Within DFT-r2SCAN, SiB2 (P6/mmm) is found to have a unit cell volume (Z = 1) of 26.79 Å³. Nb8Rh (I4/mmm) was studied in DFT-PBEsol, where its cell volume V equals 305.3 Å³, its number of formula units Z equals 2 and its volume per atom equals 16.96 Å³. Ge15P8Te4 (Pm-3n) was studied in r2SCAN+rVV10, where its volume of the conventional unit cell (Z = 2) equals 1106 Å³. monoclinic tin(II) bromide (SnBr2) (C2/m) was studied in r2SCAN+rVV10, where its unit-cell volume (Z = 6) equals 561.7 Å³. Within DFT-r2SCAN, tetragonal RuTh2 (I4/mcm) is found to have a cell volume V of 305.5 Å³ and a number of formula units Z of 4. rhombohedral lanthanum chromite (LaCrO3) (R-3c) was studied in DFT-r2SCAN, where its unit cell volume (hexagonal axes) equals 351.3 Å³, its number of atoms in the cell equals 30 and its volume per atom equals 11.71 Å³. trigonal Ca2PbF6 (P-3m1) was studied in DFT-PBEsol, where its unit cell volume equals 131.1 Å³ and its number of formula units Z equals 1. orthorhombic Hg2MgSSe2 (Cmc21) was studied in DFT-PBEsol, where its unit cell volume (Z = 4) equals 638.7 Å³. triclinic Na2Sr3O8 (P-1) was studied in DFT-HSE06, where its volume of the unit cell (Z = 1) equals 185.0 Å³. Within DFT-r2SCAN, ThCr2Si2-type BaRu2As2 (I4/mmm) is found to have a unit cell volume of 216.3 Å³, a number of formula units Z of 2 and a volume per atom of 21.63 Å³. GaAl2BN4 (I-42m) was studied in PET-OMat-S (machine-learned potential), where its unit cell volume (16 atoms) equals 153.0 Å³ and its volume per atom equals 9.565 Å³. Within DFT-HSE06, cubic Ru3LuB (Pm-3m) is found to have a unit cell volume (5 atoms) of 70.74 Å³ and a volume per atom of 14.15 Å³. Ta (Pm-3n) was studied in EAM (force field), where its unit cell volume (8 atoms) equals 146.1 Å³ and its volume per atom equals 18.26 Å³. orthorhombic Ag2GeS3 (Cmc21) was studied in r2SCAN+D4, where its volume of the unit cell (Z = 4) equals 528.5 Å³. fluorite-type nickel disilicide was studied in TPSS, where its unit cell volume equals 156.9 Å³ and its number of atoms in the cell equals 12. Within DFT-PBEsol, hexagonal Sn3Rh6SrAs (P-6m2) is found to have a unit-cell volume (Z = 1) of 191.7 Å³ and a volume per atom of 17.43 Å³. Within DFT-r2SCAN, tetragonal RuFeV14 (P4/mmm) is found to have a volume of the conventional unit cell (Z = 1) of 208.2 Å³. Within DFT-r2SCAN, MnCo3Ga4 (P4/mmm) is found to have a cell volume V of 97.52 Å³ and a number of atoms in the cell of 8. Within DFT-HSE06, monoclinic Co2Pt3Fe2 (C2/m) (remark: doubtful: the cell isn't fully relaxed) is found to have a conventional cell volume of 195.9 Å³ and a number of formula units Z of 2. cubic ordered Hf0.25Zr0.75N (Pm-3m) was studied in DFT-PBEsol, where its unit cell volume equals 93.47 Å³ and its number of atoms in the cell equals 8. Within optB88-vdW, NaInO2 (R-3m) is found to have a unit cell volume (hexagonal axes, 12 atoms) of 151.6 Å³ and a volume per atom of 12.63 Å³. orthorhombic lithium iron nitride (Li3FeN2) (Ibam) was studied in DFT (LDA), where its volume of the conventional unit cell (Z = 4) equals 200.4 Å³ and its volume per atom equals 8.350 Å³. rhombohedral CuGePS (R3m) was studied in DFT-r2SCAN, where its unit cell volume (hexagonal axes) equals 224.5 Å³, its number of formula units Z equals 3 and its volume per atom equals 18.71 Å³. Within DFT-HSE06, tetragonal ordered Ga0.4Sc0.6N (I4/mmm) is found to have a conventional cell volume (20 atoms) of 213.8 Å³. Within DFT-PBE, orthorhombic Co3Pr2Ge5 (Ibam) is found to have a unit-cell volume (Z = 4) of 694.0 Å³. Within r2SCAN+rVV10, tetragonal Al2BaPo4 (I422) is found to have a unit cell volume of 525.7 Å³ and a number of formula units Z of 2. Cs2WBr2F4 (I4/mmm) was studied in r2SCAN+U+rVV10, where its unit cell volume (Z = 2) equals 445.1 Å³ and its volume per atom equals 24.73 Å³. Within PET-OMAD-S (machine-learned potential), orthorhombic TiPt2Si (Pmc21) is found to have a unit cell volume of 119.3 Å³, a number of formula units Z of 2 and a volume per atom of 14.91 Å³. hexagonal Sn2CSi (P-6m2) was studied in DFT-r2SCAN, where its unit cell volume (8 atoms) equals 172.4 Å³. cubic La4As3N (Pm-3m) was studied in MACE-MPA-0 (machine-learned potential), where its cell volume (8 atoms) equals 218.2 Å³. olivine-type magnesium thioaluminate was studied in DFT-PBEsol, where its conventional cell volume (Z = 4) equals 530.5 Å³ and its volume per atom equals 18.95 Å³. Within r2SCAN+D4, BaZnCl4 (Pbcn) is found to have a cell volume (Z = 4) of 678.6 Å³.